When CuAl2AsSe2 (I-4m2) is calculated with r2SCAN+rVV10, the energy of the cheapest swap of two unlike atoms is 0.74 eV.

We ran HSE on zincblende GaAs and found that its energy of the cheapest swap of two unlike atoms is 2.72 eV.